With r2SCAN, we obtain for MnCo2 (Cmcm) a unit cell volume (Z = 4) of 140.5 Å³. Calculations on Sr2CuSi (R3m) with HISS yield a unit cell volume (hexagonal axes) of 389.7 Å³ and a number of formula units Z of 3. Calculations on CsK3Pd2Cl8 (Fmmm) with PET-OMAD-S (machine-learned potential) yield a unit cell volume of 1707 Å³ and a number of formula units Z of 4. Calculations on CrHgTe4 (P2/m) with MACE-MPA-0 (machine-learned potential) yield a unit cell volume of 179.9 Å³ and a number of atoms in the cell of 6. With r2SCAN, we obtain for YGa2InN4 (P2/m) a unit cell volume of 92.14 Å³, a number of formula units Z of 1 and a volume per atom of 11.52 Å³. Calculations on Zr6Rh7Al16 (Fm-3m) with r2SCAN yield a unit cell volume of 1849 Å³, a number of formula units Z of 4 and a volume per atom of 15.94 Å³. With LDA, we obtain for CsBaSbBr6 (P312) (remark: doubtful: it relaxed to a cell whose proportions differ from the given one's by over 8%) a unit cell volume (9 atoms) of 362.8 Å³. Calculations on ordered CsI0.5Cl0.5 (P4/mmm) with PBEsol yield a unit cell volume (4 atoms) of 162.0 Å³. With WC, we obtain for Si2C (disilicon carbide) (I-4m2) a unit cell volume of 155.0 Å³, a number of formula units Z of 4 and a volume per atom of 12.92 Å³. With LDA, we obtain for ZnHgSe2 (Cm) a unit cell volume of 396.9 Å³ and a number of formula units Z of 4. Calculations on TaNiIr2 (I-4m2) with MS-B86bl yield a unit cell volume of 111.7 Å³ and a number of formula units Z of 2. Calculations on FeInF5 (Immm) with r2SCAN+U yield a unit cell volume (14 atoms) of 211.4 Å³.